First-principles data

Q: What does r2SCAN's bands fitted to HSE06's (with spin-orbit coupling) give for Zn3HgSe4 (No. 31)?
A: The band gap of the bands used, in HSE06 with spin-orbit coupling is 1.59 eV.

Task: estimate the r2SCAN's bands fitted to HSE06's (with spin-orbit coupling) result for chalcopyrite silver indium sulfide.
Answer: band gap of the bands used, in HSE06 with spin-orbit coupling 1.49 eV